Crystal, Symmetry, System, Method, Remark, Result
orthorhombic AgSbS, #62, -, r2SCAN, -, bulk modulus 46 GPa; shear modulus 12 GPa; Young's modulus 33.3 GPa
tetragonal SrIrNiB₂, #119, -, PBEsol, -, lowest optical phonon at the zone centre (negative if imaginary) 108.4 cm⁻¹
tetragonal Ti₃NbTc₄ (1 1 2), #139, -, r2SCAN, -, work function 3.98 eV
IrTa2O7, P4/mbm, -, r2SCAN+rVV10, -, density 8.73 g/cm³; energy above competing phases 238 meV/atom; cohesive energy 6.67 eV/atom; states at Fermi level 0.19 per eV per atom
Ba3SrZn2W2O12, R3m, interstitial H, r2SCAN with HSE06 band edges, further charges may be stable, emission width at 300 K (hole capture at charge 0) 0.67 eV
BaSrZnAs2, Cmc21, electrons, r2SCAN + SOC, "The undoped crystal's own electrons and holes change the coefficient by 10 μV/K or more up to 10¹⁸ per cm³ at 900 K, and the second set's often at heavier doping and lower temperature too. Those values hang on the gap, and on giving electrons and holes the same relaxation time. r2SCAN usually makes a gap too narrow. HSE06 gives these bands a gap of 1.08 eV", highest power factor over relaxation time (300 K) 5.4 ×10¹⁰ W/(m K² s); highest power factor over relaxation time (600 K) 13 ×10¹⁰ W/(m K² s); highest power factor over relaxation time (900 K) 21 ×10¹⁰ W/(m K² s)
orthorhombic CeAcVN₄, #63, -, r2SCAN, -, sunlight absorbed by an opaque piece 62 %; daylight through a 10 nm film 38 %; width of hyperbolic range 0.00 eV; mean interband ε2 from 800 to 2500 nm 7.0
tetragonal Al₁₈AsN₁₇, #122, "neutral N vacancy (V_N), nitrogen chemical potential at its upper limit", r2SCAN, -, formation energy 5.11 eV
a-Ti₀.₉Sc₀.₁O₁.₉₅ on top of GaAs, -, -, r2SCAN with hybrid band edges, a learned potential made the glass; this method failed its lab check, hole barrier 2.881 eV
rhombohedral Sr₇Nb₆O₂₁, #148, -, r2SCAN, -, unscreened plasma energy of free electrons 1.84 eV; least unscreened plasma energy over polarisations 0.04 eV; lowest plasmon 1.35 eV; width of clear window above plasmon 3.02 eV; sunlight absorbed by an opaque piece 71 %; daylight through a 10 nm film 97 %
hexagonal NiGa₂Al₆, #189, -, r2SCAN, -, plasma frequency 6.57 eV; rms Fermi velocity 12.0 ×10⁵ m/s; resistivity times mean free path 14.1 ×10⁻¹⁶ Ω m²; lowest plasma frequency 5.25 eV; highest plasma frequency 8.62 eV; resistivity times mean free path along best axis 8.39 ×10⁻¹⁶ Ω m²
orthorhombic mercury oxide, -, "+2% biaxial strain in (001), no Poisson relaxation", PBEsol+D3(BJ), doubtful: it relaxed to a cell whose proportions differ from the given one's by over 8%, lowest optical phonon at the zone centre (negative if imaginary) 51.58 cm⁻¹
rhombohedral Sr₃YPd₈, #160, -, r2SCAN, -, "electrons per atom (filled shells, Y 4d) 1.8; band centre from the Fermi level (filled shells, Y 4d) -2.73 eV; electrons per atom (filled shells, Pd 4d) 9.5; band centre from the Fermi level (filled shells, Pd 4d) -2.81 eV"
tetragonal Y₃Rh₂Pd, #123, -, r2SCAN, -, nearest neighbours (Y–Rh) 2.95 Å; nearest neighbours (Y–Pd) 3.02 Å
hexagonal Ni₇Ge, #187, -, PET-OMat-S (machine-learned potential), -, volume 11.1 Å³/atom
tetragonal AgCuHgGeSe₄, #82, -, PET-MAD-S 1.6+D3(BJ) (machine-learned potential), -, lowest optical phonon at the zone centre (negative if imaginary) 19.34 cm⁻¹